r2SCAN+rVV10 gives monoclinic Ni3Sn4 (001) deposited on cubic Si (100) a shortest distance across of 2.23 Å and an interface dipole of -0.45 eV.
r2SCAN+rVV10 predicts that Pm-3m VRh3(111) on P63/m PrBr3(10-10) has a shortest distance across of 2.48 Å and an interface dipole of 0.63 eV.
r2SCAN+rVV10 gives hexagonal V2AlC (0001) deposited on cubic AgCl (111) a shortest distance across of 2.37 Å and an interface dipole of 0.07 eV.
r2SCAN+rVV10 gives tetragonal Pt2Si (101) deposited on monoclinic Y2SiO5 (10-1) a shortest distance across of 1.74 Å and an interface dipole of 0.644 eV.
r2SCAN+rVV10 predicts that Pmn21 Cu2ZnSiS4(010) on 6H SiC(10-10) has a shortest distance across of 1.85 Å.
r2SCAN+rVV10 gives tetragonal NbAs (101) deposited on hexagonal SrP (10-10) a shortest distance across of 2.34 Å and an interface dipole of 2.15 eV.
r2SCAN+rVV10 predicts that orthorhombic Cu3Al (021) deposited on hexagonal Ba4Ta2O9 (0001) has a shortest distance across of 3.16 Å and an interface dipole of 1.28 eV.
r2SCAN+rVV10 predicts that tetragonal Ta2Ni (101) deposited on cubic BN (110) has a shortest distance across of 2.04 Å and an interface dipole of -0.76 eV.
r2SCAN+rVV10 gives rhombohedral NiS (11-20) deposited on rhombohedral RbLuS2 (10-14) a shortest distance across of 2.20 Å and an interface dipole of 1.41 eV.
r2SCAN+rVV10 predicts that cubic Au (110) deposited on cubic AgSbF6 (110) has a shortest distance across of 2.48 Å and an interface dipole of -2.96 eV.
r2SCAN+rVV10 predicts that cubic Pd (111) deposited on rhombohedral ZnGeO3 (0001) has a shortest distance across of 2.52 Å and an interface dipole of 0.56 eV.
r2SCAN+rVV10 predicts that hexagonal Ti (10-10) deposited on cubic SrPo (100) has a shortest distance across of 2.86 Å and an interface dipole of 1.12 eV.